First-principles data

triclinic RbPtH2Cl8 (space group P-1, no. 2) by r²SCAN+rVV10 -> total spin mag. moment incl. SO coupling 0.98 μB per formula unit
tetragonal La6Co13Pb (space group I4/mcm, no. 140) by DFT-r2SCAN -> total spin mag. moment incl. SO coupling 20.74 μB per formula unit
Ca4GaBi (space group C2/c) by DFT-r2SCAN -> total spin mag. moment incl. SO coupling 1.00 μB per formula unit
orthorhombic Ti12SnBi3 (space group Pmmm, no. 47) by DFT-r2SCAN -> total spin mag. moment incl. SO coupling 10.59 μB per formula unit
monoclinic Ca3TaO6 (space group C2/m, no. 12) by DFT-r2SCAN -> total spin mag. moment incl. SO coupling 1.00 μB per formula unit
orthorhombic Ca2LaAu (space group Cmcm, no. 63) by DFT-r2SCAN -> total spin mag. moment incl. SO coupling 0.25 μB per formula unit
orthorhombic Pa2Se4Br (space group Ima2, no. 46) by r²SCAN+rVV10 -> total spin mag. moment incl. SO coupling 0.86 μB per formula unit
Cu2AuAlS4 (space group I-42m) by DFT-r2SCAN -> total spin mag. moment incl. SO coupling 0.00 μB per formula unit
rhombohedral Sr4Pd2Pt (space group R-3m, no. 166) by DFT-r2SCAN -> total spin mag. moment incl. SO coupling 0.35 μB per formula unit
rhombohedral Sc3IrO (space group R-3c, no. 167) by DFT-r2SCAN -> total spin mag. moment incl. SO coupling 0.55 μB per formula unit
orthorhombic Sc4Sn (space group Imma, no. 74) by DFT-r2SCAN -> total spin mag. moment incl. SO coupling 3.17 μB per formula unit
hexagonal Co3InSn5 (space group P6/mmm, no. 191) by DFT-r2SCAN -> total spin mag. moment incl. SO coupling 1.43 μB per formula unit
monoclinic Tl2CaFe3F12 (space group C2/m, no. 12) by r²SCAN+U -> total spin mag. moment incl. SO coupling 4.00 μB per formula unit
Rb6IF12 (space group R-3) by DFT-r2SCAN -> total spin mag. moment incl. SO coupling 1.00 μB per formula unit
monoclinic Li4PdNp3S8 (space group C2/m, no. 12) by DFT-r2SCAN -> total spin mag. moment incl. SO coupling 3.15 μB per formula unit
monoclinic Hf4NiCuAs2 (space group Pm, no. 6) by DFT-r2SCAN -> total spin mag. moment incl. SO coupling 0.20 μB per formula unit